formula & symmetry & method & average transport spin polarization P (phonon scattering only) [%] & maximum current spin polarization in any direction (electron–phonon scattering only) [%] & absolute value of the average spin polarisation of the phonon-limited current [%] & smallest principal value of the phonon-limited resistivity tensor at room temperature [μΩ cm] \\
\hline
monoclinic Fe$_{3}$CoGa & Cm, no. 8 & DFT (PBEsol) & 92 & 95 & 92 & 11.41 \\